Computed values

Sr$_3$Tl (P4/mmm) (using the Sr$_3$Al cell parameters) was studied in GGA-PBEsol, where its compression modulus equals 22 GPa.
RbScPo$_2$ (R$\bar{3}$m) was studied in GGA-PBEsol (remark: doubtful: it relaxed to a cell whose proportions differ from the given one's by over 8%), where its compression modulus equals 28 GPa.